Calculated properties

Calculations on Al3AsSb2 (P3m1) with PBE yield a volume of the conventional unit cell of 167.8 Å³ and a number of atoms in the cell of 6. With r2SCAN, we obtain for CsSrP (P4/nmm) a cell volume of 234.4 Å³ and a number of atoms in the cell of 6. Calculations on Hf₂Pt₂Se₇Te (P3m1) with r2SCAN+rVV10 yield a unit cell volume of 290.2 Å³ and a number of formula units Z of 1. With PET-OMat-S (machine-learned potential), we obtain for Ga₂AlSb₃ (Cm) a unit cell volume (24 atoms) of 722.3 Å³ and a volume per atom of 30.09 Å³. Calculations on AgGa₃As₂Se₂ (P4̄m2) with PBEsol yield a unit cell volume (8 atoms) of 188.7 Å³. Calculations on Ba₃Ti₂O₇ (I4/mmm) with r2SCAN yield a volume of the conventional unit cell of 342.2 Å³ and a number of atoms in the cell of 24. Calculations on TlInIBr (P4mm) with PBE yield a cell volume of 145.1 Å³ and a number of atoms in the cell of 4. Calculations on ordered GeSe₀.₂₅S₀.₇₅ (P1̄) with r2SCAN+rVV10 yield a unit cell volume (16 atoms) of 348.2 Å³. Calculations on GaInAsSb (Pmm2) with PET-OMat-S (machine-learned potential) yield a unit cell volume of 119.4 Å³, a number of formula units Z of 1 and a volume per atom of 29.86 Å³. Calculations on CaGeO3 perovskite (Pnma) with r2SCAN yield a cell volume of 207.8 Å³ and a number of formula units Z of 4. Calculations on Hf₃Al₃N (Fd3̄m) with r2SCAN yield a conventional cell volume (Z = 16) of 1781 Å³. With r2SCAN, we obtain for Ag2Zn3O4 (Cc) a unit cell volume of 1888 Å³ and a number of formula units Z of 16. Calculations on Hf₈Fe₃Ni (P422) with r2SCAN yield a unit cell volume (12 atoms) of 215.7 Å³. Calculations on Lu₃O₄Br (P4/mmm) with MACE-MPA-0 (machine-learned potential) yield a unit-cell volume (8 atoms) of 128.0 Å³. With r2SCAN, we obtain for Sc₄Ta₄SiC₆ (P2/m) a volume of the conventional unit cell of 207.4 Å³ and a number of atoms in the cell of 15. With r2SCAN, we obtain for B₂NP (Pmc2₁) a unit cell volume of 69.46 Å³, a number of atoms in the cell of 8 and a volume per atom of 8.682 Å³. With r2SCAN+rVV10, we obtain for BP (Fmm2) a cell volume V (8 atoms) of 134.0 Å³ and a volume per atom of 16.75 Å³. With PBEsol, we obtain for SrMg₃Ga (Cmcm) a volume of the unit cell of 522.5 Å³ and a number of formula units Z of 4. Calculations on Cd2SeS (P-4m2) with PBEsol yield a volume of the conventional unit cell (4 atoms) of 105.9 Å³. With HSE06, we obtain for Be₂Si₂As₃P (C2) a cell volume of 292.0 Å³, a number of formula units Z of 2 and a volume per atom of 18.25 Å³. Calculations on TaNb3As4 (Cm) with MACE-MPA-0 (machine-learned potential) yield a volume of the unit cell (16 atoms) of 279.5 Å³. Calculations on Ag2GeTe3 (Cmc21) with HSE06 yield a cell volume of 756.4 Å³ and a number of atoms in the cell of 24. With PBE, we obtain for antifluorite Li2Se (Fm-3m) a volume of the unit cell of 216.8 Å³ and a number of atoms in the cell of 12. Calculations on TiTaSe (P4/nmm) with r2SCAN+rVV10 yield a unit cell volume (Z = 2) of 111.0 Å³. Calculations on BaCaPtAs₂ (P6₃mc) with r2SCAN yield a unit cell volume (10 atoms) of 259.0 Å³. Calculations on Sc₃Ga₂Al₃N₈ (P3m1) with r2SCAN yield a unit-cell volume (16 atoms) of 194.6 Å³. Calculations on CrGeTe₂ (P4/mmm) with r2SCAN+rVV10 yield a cell volume of 98.04 Å³, a number of atoms in the cell of 4 and a volume per atom of 24.51 Å³. Calculations on HfTiGe₂Si₂ (F222) with PBEsol yield a unit-cell volume of 376.4 Å³, a number of atoms in the cell of 24 and a volume per atom of 15.68 Å³. With PBE, we obtain for GdCuSb (P6₃/mmc) a unit cell volume of 136.4 Å³ and a number of formula units Z of 2. Calculations on ordered Cs₀.₅Rb₁.₅Te (P4̄m2) with N12 yield a cell volume (6 atoms) of 323.7 Å³. With SevenNet-l3i5 (machine-learned potential), we obtain for Nb₂C (P3̄m1) a unit cell volume (3 atoms) of 42.93 Å³. Calculations on In₄PBiSb₂ (R3m) with PBEsol yield a conventional cell volume (hexagonal axes) of 791.5 Å³, a number of atoms in the cell of 24 and a volume per atom of 32.98 Å³.